Computed values

[PET-OMAD-S (machine-learned potential)] NbVRb2O6 (No. 225): unit-cell volume (40 atoms) = 485.3 Å³, volume per atom = 12.13 Å³
[vdW-DF3-opt2] bismuth selenoiodide (BiSeI) (No. 62): unit-cell volume (Z = 4) = 390.5 Å³